Calculated properties

Q: What does r²SCAN give for NaCrSe2 (space group R-3m)?
A: The net magnetic moment is 3.0 μB per formula unit.

Task: estimate the WC result for CoF3 (space group R-3c) (remark: other calculations of this phase find no net moment).
Answer: net magnetic moment 2.79 μB per formula unit

Task: estimate the r2SCAN+rVV10 result for Ba<sub>3</sub>ScTe<sub>5</sub> (space group P6<sub>3</sub>/mcm, No. 193).
Answer: net magnetic moment 0.00 μB per formula unit

Q: What does r²SCAN give for TiCo2Ni (space group I-4m2) (remark: doubtful; another spin order may be lower)?
A: The net magnetic moment is 2.38 μB per formula unit.

Task: estimate the r2SCAN+U result for MnNiO<sub>6</sub>Tc<sub>2</sub> (space group R3, No. 146).
Answer: net magnetic moment 1.0 μB per formula unit

Task: estimate the GGA-PBEsol result for MnFe7 (space group I4/mmm).
Answer: net magnetic moment 15.63 μB per formula unit

Task: estimate the RPBE result for Co<sub>3</sub>GePtS<sub>2</sub> (space group R-3m, No. 166) (remark: another spin order may be lower).
Answer: net magnetic moment 2.88 μB per formula unit

Q: What does revPBE give for Fe<sub>5</sub>Mn<sub>2</sub>Ni (space group Amm2, No. 38) (remark: another spin order may be lower)?
A: The net magnetic moment is 14.34 μB per formula unit.

Task: estimate the LDA result for L12 MnPt<sub>3</sub> (space group Pm-3m, No. 221).
Answer: net magnetic moment 4.09 μB per formula unit

Q: What does r2SCAN+rVV10 give for InThMo2N5 (space group P3)?
A: The net magnetic moment is 0.00 μB per formula unit.

Task: estimate the r2SCAN+rVV10 result for AgAlCd<sub>2</sub>Te<sub>4</sub> (space group I-42m, No. 121).
Answer: net magnetic moment 0.00 μB per formula unit

Q: What does r2SCAN+rVV10 give for CsLaTe<sub>3</sub>Zn (space group Cmcm, No. 63)?
A: The net magnetic moment is 0.00 μB per formula unit.

Q: What does r²SCAN give for H<sub>4</sub>Na<sub>4</sub>O<sub>3</sub> (space group Cm, No. 8)?
A: The net magnetic moment is 0.00 μB per formula unit.

Task: estimate the r2SCAN+rVV10 result for GeRb<sub>2</sub>S<sub>3</sub> (space group C2/m, No. 12).
Answer: net magnetic moment 0.00 μB per formula unit

Task: estimate the r²SCAN result for Cs<sub>2</sub>Ni<sub>3</sub>S<sub>4</sub> (space group P6<sub>3</sub>/mmc, No. 194).
Answer: net magnetic moment 0.00 μB per formula unit

Q: What does r2SCAN+rVV10 give for CsCu<sub>4</sub>Sb<sub>2</sub> (space group Cmmm, No. 65)?
A: The net magnetic moment is 0.00 μB per formula unit.

Task: estimate the r²SCAN result for O<sub>6</sub>Ru<sub>2</sub>Ta (space group P4<sub>2</sub>/mnm, No. 136).
Answer: net magnetic moment 0.00 μB per formula unit

Q: What does r²SCAN give for cubic IrO<sub>3</sub>Sr?
A: The net magnetic moment is 0.00 μB per formula unit.

Task: estimate the GGA-PBE result for K<sub>3</sub>S<sub>4</sub>V (space group Cmc2<sub>1</sub>, No. 36).
Answer: net magnetic moment 0.00 μB per formula unit

Task: estimate the PBE+U result for BaCr<sub>2</sub>O<sub>7</sub>Y<sub>2</sub> (space group C2/m, No. 12).
Answer: net magnetic moment 0.00 μB per formula unit

Q: What does GGA-PBE give for BCoPd (space group Fmmm, No. 69) (remark: another spin order may be lower)?
A: The net magnetic moment is 0.92 μB per formula unit.

Q: What does r²SCAN give for CuLuS<sub>3</sub>Sr (space group Cmcm, No. 63)?
A: The net magnetic moment is 0.00 μB per formula unit.

Q: What does r2SCAN+rVV10 give for Fe4SnSe3S2 (space group I4/mmm)?
A: The net magnetic moment is 0.00 μB per formula unit.

Task: estimate the r²SCAN result for B<sub>36</sub>CCa<sub>3</sub>Ge<sub>9</sub> (space group R3m, No. 160).
Answer: net magnetic moment 0.00 μB per formula unit

Q: What does HSE give for Al<sub>7</sub>Co<sub>3</sub>Ni<sub>2</sub>Pt<sub>2</sub> (space group P2/m, No. 10) (remark: another spin order may be lower)?
A: The net magnetic moment is 4.17 μB per formula unit.

Task: estimate the r2SCANh result for Cu<sub>24</sub>P<sub>7</sub>S<sub>16</sub>SbSe<sub>16</sub> (space group Cm, No. 8).
Answer: net magnetic moment 0.00 μB per formula unit

Task: estimate the r2SCAN+U result for FeO<sub>3</sub>Pr (space group Pnma, No. 62) (remark: 4f moments left out).
Answer: net magnetic moment 0.00 μB per formula unit

Q: What does HSE03 give for Cl<sub>2</sub>CuH<sub>4</sub>O<sub>2</sub> (space group C2/m, No. 12) (remark: not the ground state)?
A: The net magnetic moment is 1.00 μB per formula unit.

Q: What does LDA give for Ni<sub>2</sub>P<sub>2</sub>U (space group P4/nmm, No. 129) (remark: another spin order may be lower)?
A: The net magnetic moment is 1.75 μB per formula unit.

Q: What does r²SCAN give for BeLiN<sub>8</sub>Sc<sub>5</sub>V<sub>2</sub> (space group P2/m, No. 10)?
A: The net magnetic moment is 0.00 μB per formula unit.

Q: What does r²SCAN give for NaO<sub>4</sub>Re (space group I4<sub>1</sub>/a, No. 88)?
A: The net magnetic moment is 0.00 μB per formula unit.

Q: What does r2SCAN+U give for Mg<sub>24</sub>Ni<sub>7</sub>O<sub>32</sub>Pd (space group Pm-3m, No. 221)?
A: The net magnetic moment is 0.00 μB per formula unit.